Computed values

Within r2SCAN, Li8ReO6 (space group R-3) is found to have a total spin moment of 0.00 μB/formula unit.

orthorhombic TiNb4In (space group Amm2, no. 38) was studied in r2SCAN, where its total spin moment equals 0.00 μB/formula unit.

Within optB88-vdW, trigonal Mo3ReS5Se3 (space group P3m1, no. 156) is found to have a total spin moment of 0.00 μB/formula unit.

orthorhombic MgIr3Al2 (space group Cmmm, no. 65) was studied in r2SCAN, where its total spin moment equals 0.00 μB/formula unit.

Be2B3 (space group R-3m) was studied in r2SCAN+rVV10, where its total spin moment equals 0.00 μB/formula unit.

monoclinic La12Ru2Pt5 (space group C2/m, no. 12) was studied in r2SCAN, where its total spin moment equals 0.59 μB/formula unit.

Within r2SCAN, monoclinic Mg3H(BH4)5 (space group Cc, no. 9) is found to have a total spin moment of 0.00 μB/formula unit.

tetragonal TiAu2 (space group I4/mmm, no. 139) was studied in WC, where its total spin moment equals 0.31 μB/formula unit.

rhombohedral Ba2N (space group R-3m, no. 166) was studied in optB86b-vdW, where its total spin moment equals 0.00 μB/formula unit.

cubic TiCoAgCu (space group F-43m, no. 216) was studied in LDA, where its total spin moment equals 0.00 μB/formula unit.

Within r2SCAN, monoclinic YInHfTe5 (space group P2_1/m, no. 11) is found to have a total spin moment of 0.00 μB/formula unit.

FeO (space group C2/c) was studied in HSE06, where its total spin moment equals 0.00 μB/formula unit.